DFT results

According to DFT (r2SCAN), the 121Sb Mössbauer spectrum of monoclinic Rh3Sb2As2 in P21/c, #14 has an isomeric shift of Sb referred to InSb of -0.36 mm/s, an antimony nuclear quadrupole coupling e²Qq of -8.42 mm/s, a Vzz at the Sb nucleus of 19.2 ×10²¹ V/m² and a ηQ(Sb) of 0.34.
At the DFT (r2SCAN) level, the 121Sb Mössbauer spectrum of orthorhombic GaNd4SbS9 in Aea2, #41 shows an isomeric shift of Sb referred to InSb of -4.48 mm/s, an antimony nuclear quadrupole coupling e²Qq of 11.45 mm/s, a Vzz at the Sb nucleus of -26.1 ×10²¹ V/m² and a ηQ(Sb) of 0.68.
At the DFT (r2SCAN) level, the 121Sb Mössbauer spectrum of FeNi14Sb in P4/mmm shows an isomeric shift of Sb referred to InSb of 3.44 mm/s, an antimony nuclear quadrupole coupling e²Qq of -0.90 mm/s, a Vzz at the Sb nucleus of 2.05 ×10²¹ V/m² and a ηQ(Sb) of 0.00.
According to r²SCAN+rVV10, the 121Sb Mössbauer spectrum of tetragonal SnLaSb2 in P4/mmm, #123 has an isomeric shift of Sb referred to InSb of -1.76 mm/s, an antimony nuclear quadrupole coupling e²Qq of -14.67 mm/s, a Vzz at the Sb nucleus of 33.5 ×10²¹ V/m² and a ηQ(Sb) of 0.21.
At the DFT (r2SCAN) level, the 121Sb Mössbauer spectrum of Mg2GaSbO6 in R3 shows an isomeric shift of Sb referred to InSb of 7.94 mm/s, an antimony nuclear quadrupole coupling e²Qq of -0.66 mm/s, a Vzz at the Sb nucleus of 1.51 ×10²¹ V/m² and a ηQ(Sb) of 0.00.
At the r²SCAN+rVV10 level, the 121Sb Mössbauer spectrum of AgIn2SbTe2 in Cmc21 shows an isomeric shift of Sb referred to InSb of -0.27 mm/s, an antimony nuclear quadrupole coupling e²Qq of 13.39 mm/s, a Vzz at the Sb nucleus of -30.5 ×10²¹ V/m² and a ηQ(Sb) of 0.29.
At the DFT (r2SCAN) level, the 121Sb Mössbauer spectrum of Au6Ge2Sb in C2/m shows an isomeric shift of Sb referred to InSb of -2.26 mm/s, an antimony nuclear quadrupole coupling e²Qq of 3.60 mm/s, a Vzz at the Sb nucleus of -8.21 ×10²¹ V/m² and a ηQ(Sb) of 0.14.
According to DFT (r2SCAN), the 121Sb Mössbauer spectrum of rhombohedral Sn2AuNi2Sb2 in R-3m, #166 has an isomeric shift of Sb referred to InSb of -0.85 mm/s, an antimony nuclear quadrupole coupling e²Qq of -3.13 mm/s, a Vzz at the Sb nucleus of 7.13 ×10²¹ V/m² and a ηQ(Sb) of 0.00.